{"formula": "Hf3NiAl2N", "sg": "Fd-3m", "xc": "DFT (r2SCAN)", "E_above_hull [meV atom⁻¹]": 0.0, "cohesive energy of the solid [eV/atom]": 6.14, "density of states at the Fermi level [per eV per atom]": 0.23, "bare linear specific-heat coefficient γ_b [mJ/(mol K²)]": 3.78, "crystal density [g/cm^3]": 10.51, "E_form (SOC) [eV/atom]": -1.037}
{"formula": "ZrCuAgZn", "sg": "F-43m", "xc": "DFT (r2SCAN)", "E_above_hull [meV atom⁻¹]": 68, "cohesive energy of the solid [eV/atom]": 3.63, "density of states at the Fermi level [per eV per atom]": 0.37, "bare linear specific-heat coefficient γ_b [mJ/(mol K²)]": 3.48, "crystal density [g/cm^3]": 8.55}
{"formula": "La6FeSn2", "sg": "Fm-3m", "xc": "DFT (r2SCAN)", "E_above_hull [meV atom⁻¹]": 30, "cohesive energy of the solid [eV/atom]": 4.33, "density of states at the Fermi level [per eV per atom]": 0.66, "bare linear specific-heat coefficient γ_b [mJ/(mol K²)]": 13.95, "crystal density [g/cm^3]": 6.73, "E_form (SOC) [eV/atom]": -0.464}
{"formula": "Y8RuZn2", "sg": "C2/m", "xc": "DFT (r2SCAN)", "E_above_hull [meV atom⁻¹]": 38, "cohesive energy of the solid [eV/atom]": 4.05, "density of states at the Fermi level [per eV per atom]": 0.53, "bare linear specific-heat coefficient γ_b [mJ/(mol K²)]": 13.6, "crystal density [g/cm^3]": 5.36}
{"formula": "MnC4H4O4·4H2O", "sg": "P-1", "xc": "r²SCAN+U+rVV10", "C_V,m at 50 K [J/(mol K)]": 57, "C_V,m at 100 K [J/(mol K)]": 125, "C_V,m at 200 K [J/(mol K)]": 212, "C_V,m at 298 K [J/(mol K)]": 278, "C_V,m at 600 K [J/(mol K)]": 405, "C_V,m at 1000 K [J/(mol K)]": 490}
{"formula": "TiPtSi", "sg": "Pnma", "xc": "DFT (r2SCAN)", "frequency of the lowest Γ-point optical mode (negative values denote imaginary frequencies) [1/cm]": 75.94, "coefficient of linear expansion at room temperature averaged over the three principal axes [ppm/K]": 7.830, "average Grüneisen parameter at room temperature": 1.926, "Cp (300 K) [J/(mol K)]": 67.23, "298.15 K entropy [J/(mol K)]": 80.61}
{"formula": "AuAg2In", "sg": "P4/mmm", "xc": "PET-OMAD-S (machine-learned potential)", "frequency of the lowest Γ-point optical mode (negative values denote imaginary frequencies) [1/cm]": 69.43, "coefficient of linear expansion at room temperature averaged over the three principal axes [ppm/K]": 19.38, "average Grüneisen parameter at room temperature": 2.547, "Cp (300 K) [J/(mol K)]": 102.32, "298.15 K entropy [J/(mol K)]": 190.92}
{"formula": "Ti2W", "sg": "I4/mmm", "xc": "PBEsol+DMFT", "electronic specific-heat coefficient γ [mJ/(mol K²)]": 14.511}
{"formula": "Mn4Pt15Sn", "sg": "P4/mmm", "xc": "DFT (r2SCAN)", "E_above_hull [meV atom⁻¹]": 6, "cohesive energy of the solid [eV/atom]": 5.55, "density of states at the Fermi level [per eV per atom]": 0.69, "bare linear specific-heat coefficient γ_b [mJ/(mol K²)]": 32.4, "crystal density [g/cm^3]": 17.8, "E_form (SOC) [eV/atom]": -0.459}
{"formula": "CsEuS2", "sg": "R-3m", "xc": "r²SCAN+rVV10", "E_above_hull [meV atom⁻¹]": 30, "cohesive energy of the solid [eV/atom]": 4.19, "density of states at the Fermi level [per eV per atom]": 0.66, "bare linear specific-heat coefficient γ_b [mJ/(mol K²)]": 6.20, "crystal density [g/cm^3]": 4.78}
{"formula": "IrNb15S32", "sg": "P1", "xc": "r²SCAN+rVV10", "E_above_hull [meV atom⁻¹]": 43, "cohesive energy of the solid [eV/atom]": 5.47, "density of states at the Fermi level [per eV per atom]": 0.22, "bare linear specific-heat coefficient γ_b [mJ/(mol K²)]": 25.4, "crystal density [g/cm^3]": 4.59, "E_form (SOC) [eV/atom]": -1.142}
{"formula": "EuNi2P4", "sg": "Fddd", "xc": "DFT (r2SCAN)", "E_above_hull [meV atom⁻¹]": 0.0, "cohesive energy of the solid [eV/atom]": 4.34, "density of states at the Fermi level [per eV per atom]": 0.41, "bare linear specific-heat coefficient γ_b [mJ/(mol K²)]": 6.72, "crystal density [g/cm^3]": 5.72}